Calculated properties

1. Rb2HgSe in Fm-3m, no. 225: r2SCAN + SOC valence spin splitting 0.00 meV, valence spin splitting coefficient α 0.00 eV Å, conduction spin splitting 0.00 meV, conduction spin splitting coefficient α 0.00 eV Å
2. Cs2NaCrF6 in Fm-3m, (110) surface, 9.2 Å film: HSE06 surface energy 0.36 J/m²
3. amorphous Sb17Ge9Se64Te10: r2SCAN+rVV10 (remark: a learned potential made the glass) mean Born charge (Ge) 2.61 e, mean Born charge (Sb) 3.12 e, mean Born charge (Se) -1.36 e, mean Born charge (Te) 1.12 e
4. ScMnSi in P4/nmm, no. 129: r²SCAN (remark: metallic, and in good metals electrons carry most of the heat) bulk over shear modulus 1.42, longitudinal sound speed 6.57 km/s, transverse sound speed 3.96 km/s, mean sound speed 4.38 km/s, Debye temperature 510 K, minimum lattice thermal conductivity 1.2 W/(m K)
5. Rb2LuScS4 in P-3m1, at 600 K: r2SCAN+rVV10 lattice thermal conductivity within one 100 nm grain (a) 2.0 W/(m K), lattice thermal conductivity within one 100 nm grain (b) 2.0 W/(m K), lattice thermal conductivity within one 100 nm grain (c) 0.80 W/(m K)
6. Sr2YZrO6 in P2_1/c, no. 14: r²SCAN mean on site force constant (Sr) 85 N/m, mean on site force constant (Y) 175 N/m, mean on site force constant (Zr) 143 N/m, mean on site force constant (O) 127 N/m
7. Gd3Lu5O12 in P1, no. 1: r²SCAN shear modulus 67.2 GPa, Young's modulus 176 GPa, Poisson ratio 0.31, density 8.76 g/cm³, hydrostatic bulk modulus 154 GPa, universal anisotropy index 0.09
8. Rb2CrSe2 in Ibam: r2SCAN+rVV10 distance to the next valence band of its spin 0.02 eV